Simulation summary

Within r²SCAN with HSE06 band edges, lanthanum on the calcium site (La_Ca) in C3A (Ca3Al2O6) (space group I4/mmm) (Wyck. 4e, frac. coords [0, 0, 0.18]) is found to have a luminescence band width at 300 K for capture of a hole by the defect with charge 0 of 0.79 eV.
Within r²SCAN, the (2-1-13) Al3VO6 surface (space group R3) (remark: may be polar) is found to have an E_surf of 1.91 J m⁻².